crystal; space group; method; result
W6MoNb; Pmmm; PET-OMat-S (machine-learned potential); "unit-cell volume (8 atoms) 130.8 Å³; volume per atom 16.35 Å³"
WC; P6_3/mmc; BEEF-vdW; cell volume (4 atoms) 42.52 Å³
HgLiTlTe2; I-4m2; MS0; "cell volume V 296.1 Å³; number of atoms in the cell 10"
InLaLi2; Fm-3m; PET-OMat-S (machine-learned potential); "unit-cell volume 361.2 Å³; number of formula units Z 4"
SnAg3; Pm-3m; DFT-PBEsol; volume of the conventional unit cell (Z = 1) 74.76 Å³
ScC; Pnma; DFT-PBEsol; unit cell volume (Z = 8) 194.1 Å³
ordered Lu2Se1.5S1.5; Pmc2_1; DFT-r2SCAN; "cell volume 440.6 Å³; number of atoms in the cell 20"
delafossite YCuO2; R-3m; DFT-HSE06; "unit-cell volume (hexagonal axes, Z = 3) 183.8 Å³; volume per atom 15.32 Å³"
Hg2Mg2Se3Te; P3m1; DFT-HSE06; "unit-cell volume 236.7 Å³; number of formula units Z 1"
Pb8MgAu; C222; DFT-PBE; conventional cell volume (20 atoms) 616.6 Å³
ZnCl2; Pna2_1; r2SCAN+rVV10; "cell volume V 289.8 Å³; number of formula units Z 4; volume per atom 24.15 Å³"
PtBaSi3; I4mm; DFT-HSE06; unit cell volume (10 atoms) 194.5 Å³